formula	space group	case	functional	remark	result
NaCuThSe3	Cmcm	-	r2SCAN+rVV10	-	shortest Cu–Se distance 2.43 Å; shortest Th–Se distance 2.90 Å; shortest Na–Se distance 3.07 Å
rhombohedral InF3 (10-14)/zinc-blende ZnTe (110) heterojunction	-	-	r2SCAN+rVV10 with HSE06 band edges	-	valence band offset (InF3 relative to ZnTe) -5.37 eV; conduction band offset (InF3 relative to ZnTe) -0.968 eV
Gd2V2O7	P-1	-	r2SCAN+U	the magnetic order is undecided	magnetic moment 0.8 Bohr magnetons per atom
CaIr2SiGe	I4mm	-1% biaxial strain in the (100) plane	HSE06	-	computed band gap 0.0 eV
MoPt2	Immm	-1.6% biaxial strain in the (100) plane	r2SCAN	without LO-TO splitting	top zone-centre optical mode 196 cm^-1
Na5CrBr8	Cmmm	-	r2SCAN+U+rVV10	-	magnetic moment 0.2 Bohr magnetons per atom
Ni3ZnAl2	P4/mmm	-	GAM	-	bulk modulus B0 139 GPa
Pd5GaP	P4/mmm	-	r2SCAN	-	electric field gradient Vzz at Ga -0.36 ×10²¹ V/m²; EFG asymmetry parameter η at the Ga site 0.00; Ga NQCC (absolute value) 1.51 MHz; highest NQR transition frequency for Ga 0.754 MHz; electric field gradient Vzz at P 0.06 ×10²¹ V/m²; EFG asymmetry parameter η at the P site 0.00